Calculated properties

When K2SnGeH6 in P2_1/m is calculated with r2SCAN+rVV10, the conventional cell volume is 339.2 Å³ and the number of atoms in the cell is 20.
When hexagonal lithium antimonide is calculated with DFT (PBE), the conventional cell volume (8 atoms) is 158.1 Å³ and the volume per atom is 19.77 Å³.
When Pt3CoAl4 in R3 is calculated with EAM (force field), the conventional cell volume (hexagonal axes, Z = 3) is 355.3 Å³.
When Sc2InN3 in P-3m1 is calculated with SevenNet-l3i5 (machine-learned potential), the conventional cell volume (6 atoms) is 72.20 Å³.
We ran PET-MAD-S 1.6 (machine-learned potential) on Pd3Ag4 in Immm and found that its conventional cell volume (Z = 2) is 227.6 Å³.
We ran DFT (r2SCAN) on BaCaZn2Pb2 in P-3m1 and found that its conventional cell volume is 171.8 Å³, its number of formula units Z is 1 and its volume per atom is 28.64 Å³.
When Au4Ge in I-42m is calculated with DFT (PBEsol), the conventional cell volume is 184.0 Å³, the number of atoms in the cell is 10 and the volume per atom is 18.40 Å³.
When Heusler TiNi2Ga in Fm-3m is calculated with DFT (PBEsol), the conventional cell volume is 196.3 Å³, the number of atoms in the cell is 16 and the volume per atom is 12.27 Å³.
We ran DFT (r2SCAN) on Ca3IrO5 in P-1 and found that its conventional cell volume (Z = 2) is 235.3 Å³ and its volume per atom is 13.07 Å³.
We ran DFT (PBE) on Sr2SiS4 in Ama2 and found that its conventional cell volume is 722.1 Å³, its number of formula units Z is 4 and its volume per atom is 25.79 Å³.
When YFe3 in R-3m is calculated with PBE+D3, the conventional cell volume (hexagonal axes, 36 atoms) is 524.2 Å³ and the volume per atom is 14.56 Å³.
When Rb2NaNF6 in Fm-3m is calculated with hybrid DFT (HSE06), the conventional cell volume is 570.6 Å³ and the number of atoms in the cell is 40.
We ran MACE-MPA-0 (machine-learned potential) on WMo2CrC4 in Imm2 and found that its conventional cell volume is 316.6 Å³ and its number of formula units Z is 4.
We ran DFT (r2SCAN) on BiZr4Te3 in Pmmn and found that its conventional cell volume is 428.8 Å³ and its number of atoms in the cell is 16.
We ran DFT (PBEsol) on zinc-blende cadmium sulfide in F-43m and found that its conventional cell volume (Z = 4) is 198.6 Å³ and its volume per atom is 24.83 Å³.
We ran r2SCAN+U on ScV3O6 in P1 and found that its conventional cell volume is 105.2 Å³, its number of formula units Z is 1 and its volume per atom is 10.52 Å³.
When AgCu5 in P-62m is calculated with DFT (LDA), the conventional cell volume (Z = 1) is 71.03 Å³.
We ran DFT (PBEsol) on SnPb3 in Fm-3m and found that its conventional cell volume (16 atoms) is 469.2 Å³.
When Ta2W3Re2 in I4/mmm is calculated with DFT (r2SCAN), the conventional cell volume (14 atoms) is 225.3 Å³ and the volume per atom is 16.09 Å³.
When Cd4SSe3 in Pm is calculated with r2SCAN-L, the conventional cell volume (8 atoms) is 226.5 Å³.
When α-cesium lead iodide in Pm-3m is calculated with SevenNet-0 (machine-learned potential), the conventional cell volume (Z = 1) is 261.8 Å³ and the volume per atom is 52.35 Å³.
When Hf3CN2 in Immm is calculated with DFT (r2SCAN), the conventional cell volume is 142.8 Å³ and the number of atoms in the cell is 12.
We ran r2SCAN+rVV10 on K2TiS3 in Cmcm and found that its conventional cell volume (24 atoms) is 622.6 Å³.
We ran MACE-MPA-0+D3(BJ) (machine-learned potential) on BiSb3Te6 in Cm and found that its conventional cell volume (20 atoms) is 643.7 Å³.
We ran DFT (PBE) on barium disilicate (BaSi2O5) in Cmc2_1 and found that its conventional cell volume is 527.7 Å³ and its number of formula units Z is 4.
We ran MACE-MPA-0 (machine-learned potential) on NiCuAl in P3m1 and found that its conventional cell volume (Z = 1) is 37.30 Å³.
We ran r2SCAN+D3(BJ) on Ti2SnSe6 in P-31m and found that its conventional cell volume (9 atoms) is 211.3 Å³.
When C11H8Cl2CuN2O in P-1 is calculated with r2SCAN+rVV10, the conventional cell volume is 547.5 Å³ and the number of atoms in the cell is 50.
We ran DFT (PBEsol) on iron trialuminide (FeAl3) in P6_3/mmc and found that its conventional cell volume is 111.3 Å³, its number of formula units Z is 2 and its volume per atom is 13.91 Å³.
When CBrN in P4/nmm is calculated with DFT (LDA), the conventional cell volume (6 atoms) is 123.2 Å³.
We ran revTPSS on rock-salt ZrN in Fm-3m and found that its conventional cell volume (Z = 4) is 96.22 Å³.
We ran DFT (PBEsol) on SrAcAlO4 in I4mm and found that its conventional cell volume is 183.2 Å³ and its number of formula units Z is 2.